First-principles data

CmPd3 (space group Pm-3m) by r²SCAN => per-atom curium 6d orbital population (occupied states) 2.1, Cm 6d band centre vs. E<sub>F</sub> (occupied states) -2.84 eV, per-atom curium 5f orbital population (occupied states) 7.2, Cm 5f band centre vs. E<sub>F</sub> (occupied states) -2.60 eV, Pd 4d orbital occupancy per atom 9.3, centroid of the occupied Pd 4d PDOS (E<sub>F</sub> = 0) -2.52 eV
Ir<sub>2</sub>Zr<sub>3</sub>Sc (space group Pmc2<sub>1</sub>) by r²SCAN => reflectance at 450 nm 44 %, reflectance at 550 nm 46 %, reflectance at 633 nm 49 %, reflectance at 650 nm 50 %